Simulation summary

| compound | space group | system | theory | remark | result |
|---|---|---|---|---|---|
| Ir$_{4}$P$_{4}$Te$_{3}$S | R3, No. 146 | -3% isotropic strain within the (0001) plane | LDA | - | theoretical band gap 0.75 eV |
| Zr$_{5}$SnSb$_{3}$ | P6$_{3}$/mcm, No. 193 | - | r2SCAN | - | interband ε2 (3 eV) 14; interband ε2 (5 eV) 13 |
| Li$_{5}$NBr$_{2}$ | Immm, No. 71 | - | r2SCAN | - | theoretical least direct gap 2.90 eV |
| WGe$_{2}$ contact to GaP(110) | - | - | r2SCAN | - | interface energy 0.94 J/m² |
| a-Cu–B–P (56 at.% Cu, 22 at.% B and 22 at.% P) | - | - | r2SCAN | a learned potential made the glass; this method failed its lab check | total thermal conductivity at 300 K 3.00 W/(m K); electronic thermal conductivity at 300 K 2.56 W/(m K); vibrational thermal conductivity at 300 K 0.44 W/(m K) |
| KNaPH | P3m1, No. 156 | - | MACE-MPA-0 (machine-learned potential) | - | bulk modulus 20 GPa |
| LaGaTe$_{2}$ | R-3m, No. 166 | - | r²SCAN+rVV10 | - | density 5.68 g/cm³; energy above competing phases 156 meV/atom; cohesive energy 4.19 eV/atom |
| Pr2(HPO3)3·H2O | P21/c | C on O's site, site 4e at 0.34 0.12 0.8, in equilibrium with the phases into which the crystal would decompose | r²SCAN with HSE06 band edges | - | formation energy with Fermi level in mid gap 4.19 eV |
| Ti$_{2}$CrSi$_{6}$ | C222, No. 21 | - | r2SCAN | - | shear modulus 140 GPa; Young's modulus 328 GPa; Poisson ratio 0.17; density 4.43 g/cm³; hydrostatic bulk modulus 166 GPa; universal anisotropy index 0.14 |
| Ba$_{3}$SiO$_{5}$ | I4/mcm, No. 140 | Sr-on-Ba substitution (8-fold site), on 1 of 12 sublattice sites | BEEF-vdW | doubtful: it includes the strain energy of another functional's geometry | substitution energy -0.13 eV |
| Li$_{2}$Cu$_{2}$TiS$_{4}$ | I-42m, No. 121 | - | r²SCAN shifted to the HSE06 gap | - | refractive index at long wavelengths 2.36; electronic permittivity 5.55; refractive index at 589 nm 2.54; birefringence at long wavelengths 0.211; birefringence at 589 nm 0.278; Abbe number 8.8 |
| 5H-CaAlSi | P-6m2 | - | r2SCAN | - | reflectance (450 nm) 42 %; reflectance (550 nm) 41 %; reflectance (633 nm) 39 %; reflectance (650 nm) 40 % |
| Fe$_{3}$SnSi$_{2}$ | P6/mmm, No. 191 | - | r²SCAN with spin-orbit coupling in second variation | - | orbital moment of the most magnetic atom in r2SCAN 0.040 μB |
| P-4m2 InGaAs2(100) [zincblende (110)] on Fm-3m CaTe(100) | - | - | r²SCAN+rVV10 with HSE06 band edges | - | valence offset (film less substrate) 0.45 eV; conduction offset (film less substrate) -1.02 eV |
| ordered YGa$_{0.5}$Al$_{1.5}$ | Pmm2, No. 25 | - | r2SCAN | - | unscreened plasma energy of free electrons 4.67 eV; least unscreened plasma energy over polarisations 4.06 eV; lowest plasmon 14.56 eV; sunlight absorbed by an opaque piece 44 %; daylight through a 10 nm film 19 %; width of hyperbolic range 0.00 eV |
| YMgAg$_{4}$Al$_{2}$ | R-3m, No. 166 | - | r2SCAN | - | plasma frequency 5.89 eV; rms Fermi velocity 7.73 ×10⁵ m/s; resistivity times mean free path 11.4 ×10⁻¹⁶ Ω m²; lowest plasma frequency 5.84 eV; highest plasma frequency 5.92 eV; resistivity times mean free path along best axis 11.3 ×10⁻¹⁶ Ω m² |